Formula & Symmetry & Functional & Remark & Result \\
\hline
tetragonal Ca2AlTaO6 & P4/mmm & r2SCAN+D3(BJ) & - & conventional cell volume 114.4 Å³; number of formula units Z 1 \\
orthorhombic Hf2SiGeO8 & Pmma & SevenNet-0 (machine-learned potential) & - & cell volume 257.6 Å³; number of formula units Z 2 \\
tetragonal MgBeSn2P4 & I-4 & r2SCANh & - & unit cell volume 354.9 Å³; number of formula units Z 2; volume per atom 22.18 Å³ \\
Rb2CdF6 & Fm-3m & MS-PBEl & - & cell volume (Z = 4) 733.9 Å³; volume per atom 20.39 Å³ \\
AgCNO & Cmcm & rev-vdW-DF2 & - & unit-cell volume (Z = 4) 256.6 Å³ \\
Ti2SnAs & P-6m2 & PBEsol & - & cell volume V (4 atoms) 72.68 Å³ \\
BiSbTe3 & C2/m & SevenNet-0+D3(BJ) (machine-learned potential) & - & unit cell volume 649.6 Å³; number of atoms in the cell 20 \\
HfN & P63/mmc & r2SCAN & - & unit cell volume (Z = 2) 46.45 Å³ \\
monoclinic TaPt7 & C2/m & PBEsol & - & conventional cell volume (Z = 2) 243.2 Å³ \\
Nb3B2 & P4/mbm & LDA & - & volume of the conventional unit cell 122.1 Å³; number of atoms in the cell 10 \\
hexagonal TiNi6Si4 & P-6m2 & vdW-DF3-opt2 & - & cell volume 130.5 Å³; number of formula units Z 1 \\
MgZnGe2O6 & R3 & rigid-ion Morse (force field) & - & cell volume (hexagonal axes) 294.8 Å³; number of atoms in the cell 30 \\
ahrensite (Fe2SiO4) & - & r2SCAN+U & - & volume of the conventional unit cell 561.7 Å³; number of atoms in the cell 56 \\
monoclinic Sc6BiSb3Te2 & C2 & HSE06 & - & unit cell volume 610.6 Å³; number of formula units Z 2 \\
Cs2NiAs2 & Cmcm & r2SCAN+rVV10 & - & conventional cell volume (20 atoms) 640.8 Å³; volume per atom 32.04 Å³ \\
orthorhombic ErNiGe3 & Cmmm & r2SCAN & - & volume of the conventional unit cell (20 atoms) 350.6 Å³ \\
tetragonal YCo2BGe & I4mm & LDA & - & volume of the unit cell (Z = 2) 127.3 Å³ \\
Ca5Ga4Pb & P4/mmm & PET-OMat-S (machine-learned potential) & doubtful: it relaxed to a cell whose proportions differ from the given one's by over 8% & unit cell volume (Z = 1) 259.5 Å³; volume per atom 25.95 Å³ \\
tetragonal BaS3 & P-421m & PBE & - & cell volume V (8 atoms) 205.8 Å³; volume per atom 25.72 Å³ \\
cubic Mg3FeO4 & Pm-3m & PBEsol & not the ground state & volume of the conventional unit cell 75.40 Å³; number of atoms in the cell 8; volume per atom 9.425 Å³ \\
hexagonal MoFe3 & P63/mmc & r2SCAN & doubtful: it relaxed to a cell whose proportions differ from the given one's by over 8% & cell volume 99.96 Å³; number of atoms in the cell 8 \\
monoclinic TiSn3Se8 & P2/m & HSE06+D3(BJ) & - & volume of the unit cell (12 atoms) 284.6 Å³ \\
orthorhombic CsLuZnO3 & Cmcm & r2SCAN+rVV10 & - & volume of the unit cell 371.8 Å³; number of atoms in the cell 24 \\
La3Ag2Ga & P4/mmm & r2SCAN & - & unit cell volume (6 atoms) 164.6 Å³; volume per atom 27.44 Å³ \\